r2SCAN gives Gd3Ag2Al7 [R-3m] an average interband ε₂ between 800 and 2500 nm of 32.
HSE06 gives substitutional Tm on the K site in KTP-type potassium germanyl phosphate (site 4a at 0.12 0.78 0.25) (remark: further charges may be stable; 4f levels left out) an ε(+2/0) − Ev of 3.90 eV and an Ec − ε(+2/0) of 1.74 eV.
HSE06 predicts that cubic IrSbSe [P2_13, No. 198] (constrained to the IrSbS lattice) has a calculated band gap Eg of 1.81 eV.
r2SCAN+U gives trigonal MnO9Sr3Ti2 [P-3m1, No. 164] a K0 of 188 GPa.